DFT results

Cs2SrMnI4Br2 in I4/mmm
functional: TASK
remark: another spin order may be lower
total spin moment: 5.0 μB per formula unit